1. C6H6N4O3Pb (P-1), F on O's site, site 2i at 0.21 0.11 0.02: r²SCAN+rVV10 with HSE06 band edges trap level Et − Ev (+/0) 2.15 eV, trap depth Ec − Et (+/0) 1.44 eV
2. orthorhombic AlSiP₃ (Pnma), carbon at the phosphorus position (CP), Wyckoff 8d, x = 0.11, y = 0.06, z = 0.61: HSE06 trap level Et − Ev (0/-) 0.02 eV, trap depth Ec − Et (0/-) 0.85 eV
3. tetragonal Hf₃GeO₈ (I4̄2m), germanium-on-hafnium antisite (GeHf), 4d position, fractional coordinates 0, 0.5, 0.25: DD-RSH-CAM trap level Et − Ev (0/2-) 5.28 eV, trap depth Ec − Et (0/2-) 2.23 eV
4. InGaZnO4 (P2/m), vacancy of Ga next to a vacancy of O, an ordered alloy: r2SCAN trap level Et − Ev (0/-) 0.53 eV
5. ordered Hf₀.₅Zr₀.₅O₂ (Pc), lanthanum–tantalum complex (LaHf–TaHf), atomically ordered alloy: r2SCAN trap level Et − Ev (+/0) 0.01 eV, trap level Et − Ev (0/-) 4.10 eV, trap level Et − Ev (-/2-) 4.27 eV
6. half-Heusler DyNiBi, tin at the bismuth position (SnBi): HSE06 (remark: 4f levels left out) trap level Et − Ev (0/-) 0.01 eV, trap depth Ec − Et (0/-) 0.30 eV
7. amorphous LaAlO3, interstitial O, mean over sites: HSE06 (remark: this method failed its lab check; a learned potential made the glass) trap level Et − Ev (+/0) 0.97 eV, trap depth Ec − Et (+/0) 4.30 eV, trap level Et − Ev (0/-) 2.38 eV, trap depth Ec − Et (0/-) 2.88 eV, trap level Et − Ev (-/2-) 1.56 eV, trap depth Ec − Et (-/2-) 3.70 eV
8. tetragonal ordered Mg₀.₈Cd₀.₂S (I4̄m2), interstitial hydrogen atom (Hᵢ): DD-RSH-CAM trap level Et − Ev (+/-) 3.03 eV, trap depth Ec − Et (+/-) 1.70 eV
9. triclinic ordered Hf₀.₇₅Ti₀.₂₅O₂ (P1̄), nitrogen at the oxygen position (NO), Wyckoff position 2i (0.04, 0.03, 0.62): r²SCAN with HSE06 band edges (remark: further charges may be stable) trap level Et − Ev (3+/+) 1.31 eV, trap depth Ec − Et (3+/+) 3.27 eV, trap level Et − Ev (+/-) 1.55 eV, trap depth Ec − Et (+/-) 3.03 eV
10. tetragonal AgBi₄F₁₃ (I4̄), interstitial bismuth (Biᵢ): HSE06 (remark: further charges may be stable) trap level Et − Ev (3+/2+) 3.10 eV, trap depth Ec − Et (3+/2+) 2.57 eV, trap level Et − Ev (2+/+) 3.15 eV, trap depth Ec − Et (2+/+) 2.51 eV, trap level Et − Ev (+/3-) 3.84 eV, trap depth Ec − Et (+/3-) 1.83 eV
11. monoclinic NH₄ScAs₂O₇ (P2₁/c), sulfur at the nitrogen position (SN): HSE06 (remark: The perfect crystal gains by a distortion that a defect or a carrier set off in another calculation, so it is probably unstable at 0 K, and these numbers are for the undistorted form) trap level Et − Ev (+/-) 3.64 eV, trap depth Ec − Et (+/-) 2.25 eV
12. Rh2O3(II)-type Ga₂O₃, interstitial hydrogen atom (Hᵢ): HSE06 trap level Et − Ev (+/0) 4.28 eV, trap depth Ec − Et (+/0) 0.01 eV
13. corundum-type Mg₄Ta₂O₉ (P3̄c1), interstitial tantalum (Taᵢ): HSE06 trap level Et − Ev (0/-) 5.18 eV, trap depth Ec − Et (0/-) 0.86 eV
14. trigonal MgZn₂N₂ (P3̄m1), interstitial hydrogen atom (Hᵢ): HSE06 trap level Et − Ev (+/0) 1.45 eV, trap depth Ec − Et (+/0) 0.00 eV
15. tetragonal AgMg₂AlSe₄ (I4̄2m), aluminum-on-magnesium antisite (AlMg): DD-RSH-CAM (remark: further charges may be stable) trap level Et − Ev (+/-) 3.60 eV, trap depth Ec − Et (+/-) 0.09 eV
16. monoclinic ordered In₀.₂₅Ga₀.₇₅N (Cm), magnesium at the indium position (MgIn): DD-RSH-CAM (remark: further charges may be stable) trap level Et − Ev (0/-) 0.61 eV, trap depth Ec − Et (0/-) 1.83 eV